First-principles data

| formula | symmetry | method | volume per atom [Å³ per atom] |
|---|---|---|---|
| SrCrAtO$_6$ | P312, No. 149 | DFT (r2SCAN) | 14.4 |
| Mn-Pd-Ag compound MnPd$_2$Ag | I4/mmm, No. 139 | DFT (r2SCAN) | 15.5 |
| Re3S3Se2Te | P3m1 | rev-vdW-DF2 | 19.5 |
| cesium indium molybdenum fluoride (CsIn$_2$MoF$_8$) | P-1, No. 2 | r²SCAN+U | 20.1 |
| Hf-Pt-Ga compound HfPt$_2$Ga$_2$ | Pmmn, No. 59 | DFT (r2SCAN) | 17.9 |
| AgAuTe2 | C2/m | r²SCAN+SOC | 27.5 |
| Mn$_4$Ru$_4$Rh$_4$SiGe$_3$ | P-43m, No. 215 | PET-OMat-S (machine-learned potential) | 13.6 |
| Sr$_2$TeSe | P4/mmm, No. 123 | r²SCAN+rVV10 | 30.5 |
| ScAgZnGa | F-43m | DFT (r2SCAN) | 16.9 |
| Cd$_3$Hg$_2$Se$_4$Te | Imm2, No. 44 | SevenNet-l3i5+D3(BJ) (machine-learned potential) | 30.1 |
| K3Sb2Cl9 | P-3m1 | r²SCAN+rVV10 | 30.1 |
| Pd-Cu-Zn compound Pd$_4$CuZn$_3$ | I4/mmm, No. 139 | DFT (r2SCAN) | 13.7 |